DFT results

MgCu2-type ScNi$_{2}$ by r2SCAN → shear modulus 67 GPa, modulus of elasticity in tension 177 GPa